| Compound | Space group | Method | Result |
|---|---|---|---|
| Mn2CoSi | P4/nmm | DFT-r2SCAN | unit cell volume 96.08 Å³; number of formula units Z 2 |
| Ti<sub>2</sub>RuAl<sub>5</sub> | #65 | DFT-r2SCAN | unit cell volume (16 atoms) 240.8 Å³; volume per atom 15.05 Å³ |
| NaAgPdH4 | I-4m2 | DFT-PBEsol | unit cell volume 153.7 Å³; number of formula units Z 2 |
| hexagonal MoP | - | AM05 | unit cell volume (2 atoms) 28.08 Å³; volume per atom 14.04 Å³ |
| ordered HgSe<sub>0.75</sub>Te<sub>0.25</sub> | #160 | DFT-PBEsol | unit cell volume (hexagonal axes, 24 atoms) 725.1 Å³ |
| ScRuNiAl | #216 | DFT (LDA) | unit cell volume (Z = 4) 217.2 Å³ |
| wurtzite AlN | - | DFT-PBEsol | unit cell volume (4 atoms) 41.92 Å³ |
| Pb2Cd4Se3Te3 | Cm | DFT-PBEsol | unit cell volume 767.6 Å³; number of formula units Z 2 |
| Ag<sub>4</sub>Cd<sub>2</sub>Al<sub>3</sub> | #166 | DFT-PBEsol | unit cell volume (hexagonal axes) 461.7 Å³; number of atoms in the cell 27 |
| B<sub>2</sub>AsP | #115 | r2SCAN+D3(BJ) | unit cell volume (4 atoms) 49.98 Å³ |
| RhMnBaP2 | F222, orthorhombic | PET-OMat-S (machine-learned potential) | unit cell volume 392.0 Å³; number of atoms in the cell 20 |
| Pb<sub>2</sub>SbI | #166 | r2SCAN+rVV10 | unit cell volume (hexagonal axes) 427.0 Å³; number of formula units Z 3 |
| PbGe2Si5 | Pmm2 | GFN1-xTB (tight binding) | unit cell volume 197.9 Å³; number of atoms in the cell 8; volume per atom 24.74 Å³ |
| ilmenite-type MnGeO<sub>3</sub> | - | DFT-HSE06 | unit cell volume (hexagonal axes) 312.5 Å³; number of formula units Z 6 |
| LaCN<sub>2</sub>F | #11 | r2SCAN+rVV10 | unit cell volume 132.8 Å³; number of formula units Z 2; volume per atom 13.28 Å³ |
| HgCr2S4 | Fd-3m | DFT-r2SCAN | unit cell volume (Z = 8) 1091 Å³; volume per atom 19.49 Å³ |